We ran DFT (LDA) on hafnia (space group Pmn2_1, #31) and found that its volume of the unit cell is 64.56 Å³ and its number of formula units Z is 2.